Computed values

Task: estimate the DFT (r2SCAN) result for LuAlCO in No. 186.
Answer: ΔE(VB1–VB2) 0.00 eV

Q: What does DFT (r2SCAN) give for Fr2NaCoH6 in No. 164?
A: The ΔE_hull is 0.0 meV per atom, the volumetric mass density is 4.77 g/cm3 and the formation energy E_f calculated with spin–orbit coupling (SOC) is -0.270 eV/atom.

Q: What does DFT (r2SCAN) give for Hf3ZrO8 in I-42m (at 300 K)?
A: The percentage ratio of third-order to harmonic forces under classical thermal sampling is 12, the percentage share of four-phonon interactions in the scattering of heat-conducting phonons is 16 and the off-diagonal contribution to lattice thermal conductivity in percent is 26.

Q: What does DFT (r2SCAN) give for Cu6MgS6 in R-3m?
A: The bare Drude plasma energy is 2.79 eV, the minimum Drude plasma frequency over polarization directions is 1.07 eV, the lowest plasmon energy is 1.63 eV, the width of the transparency window above the plasmon is 0.35 eV, the total solar absorptance of an opaque surface is 64 % and the T_vis of a 10 nm film is 75 %.